First-principles data

[r2SCAN with independent particles and HSE06's gap] Sr3BN3 (space group P4/mmm), gap: HSE06, wavelength: 589, thickness: 500: spread in the absorption edge across light polarizations = 0.31 eV, abs. coeff. (589 nm) = 2.34 per μm, theoretical maximum solar cell efficiency for a film 500 nm thick = 17.7 %, high-frequency dielectric constant ε∞ in the independent-particle approximation = 5.00
[r2SCAN+rVV10 with independent particles and G0W0's gap] NaBa3SnSb (space group Pmn21), gap: G0W0, wavelength: 1064, thickness: 500: spread in the absorption edge across light polarizations = 0.65 eV, abs. coeff. (1064 nm) = 2.65 per μm, theoretical maximum solar cell efficiency for a film 500 nm thick = 19.8 %, high-frequency dielectric constant ε∞ in the independent-particle approximation = 11.75
[r2SCAN with independent particles and HSE06's gap] ZnBeO2 (space group Pna21), gap: HSE06, wavelength: 589, thickness: 500: spread in the absorption edge across light polarizations = 0.10 eV, abs. coeff. (589 nm) = 0.00 per μm, high-frequency dielectric constant ε∞ in the independent-particle approximation = 3.28, V-number = 48.2
[PBEsol with independent particles and HSE06's gap] Ba2MgMoN4 (space group P3121), gap: HSE06, wavelength: 589, thickness: 500: spread in the absorption edge across light polarizations = 0.10 eV, abs. coeff. (589 nm) = 0.00 per μm, high-frequency dielectric constant ε∞ in the independent-particle approximation = 5.82, V-number = 14.6